Compound, Space group, Method, Result
RaTc2P2, I4/mmm, r2SCAN, mean Bader effective charge QB of Ra 1.35 e; mean Bader effective charge QB of Tc 0.24 e; mean Bader effective charge QB of P -0.92 e
hafnium germanate (HfGeO4), "I41/amd, #141", r2SCAN, mean Bader effective charge QB of Hf 2.81 e; mean Bader effective charge QB of Ge 2.48 e; mean Bader effective charge QB of O -1.32 e
Ag3Zr2F14, "P-1, #2", r2SCAN, mean Bader effective charge QB of Ag 1.34 e; mean Bader effective charge QB of Zr 2.89 e; mean Bader effective charge QB of F -0.70 e
ErCd, Pm-3m, r2SCAN, mean Bader effective charge QB of Er 1.40 e; mean Bader effective charge QB of Cd -1.40 e